Simulation summary

Within HSE06+SOC, hole-type charge carriers in triclinic C14H18CdO12S2 (space group P-1) (remark: The holes are so heavy that they may hop rather than move in bands, which the calculation assumes) is found to have a (S²σ/τ)_max at T = 600 K of 6.1 ×10¹⁰ W/(m K² s) and a (S²σ/τ)_max at T = 900 K of 5.2 ×10¹⁰ W/(m K² s). Within r2SCAN+SOC, n-type conduction in half-Heusler BiCuMg (remark: The undoped crystal's own electrons and holes change the coefficient by 10 μV/K or more up to 10²¹ per cm³ at 300 K, up to 10²¹ at 600 K and up to 10²¹ at 900 K, and the second set's often at heavier doping and lower temperature too. Those values hang on the overlap, and on giving electrons and holes the same relaxation time. r2SCAN can close a real gap. HSE06 gives these bands no gap) is found to have a (S²σ/τ)_max at T = 300 K of 0.69 ×10¹⁰ W/(m K² s), a (S²σ/τ)_max at T = 600 K of 2.8 ×10¹⁰ W/(m K² s) and a (S²σ/τ)_max at T = 900 K of 7.0 ×10¹⁰ W/(m K² s). Hole-type charge carriers in orthorhombic Ba2NO3P (space group Pnma) was studied in HSE06+SOC, where its (S²σ/τ)_max at T = 300 K equals 15 ×10¹⁰ W/(m K² s), its (S²σ/τ)_max at T = 600 K equals 32 ×10¹⁰ W/(m K² s) and its (S²σ/τ)_max at T = 900 K equals 43 ×10¹⁰ W/(m K² s). Within r2SCAN+SOC, n-type conduction in monoclinic AgMo2O8Y (space group C2/m) is found to have a (S²σ/τ)_max at T = 300 K of 10 ×10¹⁰ W/(m K² s), a (S²σ/τ)_max at T = 600 K of 14 ×10¹⁰ W/(m K² s) and a (S²σ/τ)_max at T = 900 K of 16 ×10¹⁰ W/(m K² s).